Simulation summary

Calculations on Tl3TeCl7 (Cm) with r2SCAN+rVV10 yield an effective hole mass along a direction 2° from the a axis of 0.76 m_e, a m*_h,b of 1.6 m_e and a hole effective mass m_h* at 2° from the (001) normal of 4.2 m_e.
Calculations on the BaZn13(110) surface (Fm-3c, No. 226) (top layer Zn, then 2 Zn) with DFT (r2SCAN) yield a half the trace of the surface stress tensor (tensile positive) of 0.6 N/m.
Calculations on double perovskite MgLa2GeO6 (under biaxial strain of -1% in the (0001) plane) with hybrid DFT (HSE06) yield a lattice strain Δd/d_0 of the (0001) planes of 0.604 %.
With r2SCAN+DMFT at 600 K with a fixed double counting, we obtain for Co2Pd3Zn4 (I4/mmm, No. 139) (double counting: fixed, bands: r2scan, kelvin: 600) a proportion of states on the magnetic ions at the poorer edge of the DMFT band gap, defined as 0 if the gap is absent or set by a broad band of 0.00 %.
With r2SCAN+rVV10, we obtain for Ba6SeS5 (C2/m, No. 12) an atomic volume of 33.2 Å3/atom.
Calculations on the CaPtAs(11-20) surface (P-6m2, No. 187) (slab thickness = 6.3 Å) with DFT (r2SCAN) yield an E_vac − E_F of 4.11 eV.
Calculations on Sc2PdAu3 (P4mm, No. 99) with r2SCAN+SOC yield a mean density of states in a window of roughly ±0.4 eV centred on E_F of 0.418 states/eV per atom.
Calculations on Ca2MgMn2O8·2H2O (P-1) with r2SCAN+U yield an energy above the convex hull of 70 meV atom⁻¹ and a calculated density of 3.20 g/cm3.
Calculations on normal spinel Mg2SnO4 with DFT (r2SCAN) yield a wavenumber shift per unit pressure of the highest-lying mode of 5.9 cm-1/GPa, a Grueneisen coefficient of the highest-lying vibrational mode of 1.28, a γ_min for phonon modes with ω ≥ 50 cm-1 of -0.55 and a bulk modulus B of 158 GPa.
Calculations on Ca2GaGe2 (P4/mbm, No. 127) with DFT (r2SCAN) yield an electric field gradient V_zz at Ca of 1.46 ×10²¹ V/m², an asymmetry parameter η of the Ca EFG tensor of 0.34, a size of the Ca NMR quadrupolar coupling C_Q of 1.44 MHz, a highest nuclear quadrupole resonance frequency of calcium of 0.304 MHz, an electric field gradient V_zz at Ga of -2.97 ×10²¹ V/m² and an asymmetry parameter η of the Ga EFG tensor of 0.00.
With DFT (r2SCAN), we obtain for the neutral O self-interstitial (O_i) in Sc3Al3WO12 (R3, No. 146) (supercell size: 38 atoms) a max. displacement of host atoms of 0.425 Å.
Calculations on KZr2ON2 (P3m1, No. 156) with DFT (r2SCAN) yield a calculated density of 5.31 g/cm3, a cohesive energy per atom of 6.08 eV/atom and a N(E_F) of 0.242 per eV per atom.
With hybrid DFT (HSE06), we obtain for Mg on the Er site (Mg_Er) in PrErH2Cl4 (P-6m2, No. 187) (remark: 4f levels left out) an ε(−/+) − E_v of 2.36 eV and an E_c − ε(−/+) of 2.64 eV.
Calculations on ZrCuP (I4/mmm, No. 139) with DFT (r2SCAN) yield an unscreened free-electron (Drude) plasma energy of 4.46 eV, an unscreened plasma energy (minimum over polarisation directions) of 3.43 eV, a lowest bulk plasmon energy of 18.61 eV, a solar absorptance α_s (opaque) of 48 %, a T_vis of a 10 nm film of 26 % and a hyperbolic spectral bandwidth Δ(ħω) of 0.00 eV.
Calculations on the (010) surface of TaNi4Ga (C2/m) (11.7 Å film) with r2SCAN+rVV10 (remark: doubtful: it includes the strain energy of another functional's geometry) yield a surface formation energy of 2.88 J/m².
With r2SCAN+rVV10, we obtain for CdAs4 (P41212, No. 92) an atomic volume of 24.1 Å3/atom.
Calculations on Ba5In2Al2IrO13Cl (P63/mmc, No. 194) with DFT (r2SCAN) yield a m_h* (ab plane) of 18 m_e.
Calculations on LaTi3VN5 (Pmmn, No. 59) (without spin polarization) with DFT (r2SCAN) yield an atomic volume of 10.8 Å3/atom.
Calculations on CuZnGaF6 (P-31c, No. 163) with hybrid DFT (HSE06) yield a calculated band-gap energy of 2.02 eV.
Calculations on Sc2Ti2O7 (C2/m, No. 12) with G0W0+BSE yield a binding energy of the lowest zero-momentum exciton of 1.153 eV, a lowest bright exciton energy of 4.875 eV and a RI at 589 nm (incl. excitons) of 2.134.
Calculations on an interstitial H atom (H_i) in CdIn4As4S (R3m, No. 160) (growth conditions giving the lowest defect formation energy) with r2SCAN+rVV10 with HSE06 band edges yield a formation energy with the Fermi level at midgap of 1.25 eV.
Calculations on Be2Ge2P3Bi (C2, No. 5) with HSE12s yield a calculated E_g^dir of 1.175 eV.
Calculations on F-43m BeS(111)A on C2/c Y2SiO5(10-1), fit 2 with r2SCAN+rVV10 with HSE06 band edges yield a VBO (BeS relative to Y2SiO5) of 1.98 eV and a CBO (BeS relative to Y2SiO5) of -0.500 eV.
Calculations on the 119Sn Mössbauer spectrum of ScMgSn4 (I4/mcm) with DFT (r2SCAN) yield an isomeric shift of Sn referred to CaSnO3 or SnO2 of 2.34 mm/s, a Mössbauer quadrupole splitting of tin of -0.96 mm/s, an electric field gradient V_zz at Sn of 11.6 ×10²¹ V/m² and an asymmetry parameter η of the Sn EFG tensor of 0.12.